Computed values

formula, symmetry, functional, zero-frequency electronic refractive index, high-frequency dielectric constant ε_∞, refractive index at a wavelength of 589 nm, optical anisotropy Δn in the long-wavelength limit, 589 nm birefringence, direct absorption onset at α = 1 μm⁻¹ [eV]
Rb2PuTa3O12, R-3m, r2SCAN shifted to the HSE06 gap, 2.14, 4.56, 2.28, 0.008, 0.033, 2.69